Computed values

| formula | symmetry | theory | remark | formation energy [eV per atom] | lab value |
|---|---|---|---|---|---|
| ScNaTe2 | R-3m | DFT-r2SCAN | - | -1.42 | - |
| ZrAu8 | I4/mmm | DFT-r2SCAN | - | -0.19 | - |
| SeO2Br2 | P4/mmm | RPA@r2SCAN | - | 0.15 | - |
| stannic fluoride | I4/mmm | DFT-r2SCAN | - | -2.62 | formation enthalpy -1188 kJ/mol (298.15 K) |
| Ga3Ni4Y2Si | P-4m2 | DFT-r2SCAN | - | -0.65 | - |
| Mo3WN4 | P-6m2 | RPA@r2SCAN | - | -0.25 | - |
| KCa2Nb3O10 | P21/m | DFT-r2SCAN | - | -3.06 | - |
| Ag5F4Br | I4/m | MS0 | doubtful: it includes the strain energy of another functional's geometry | -0.78 | - |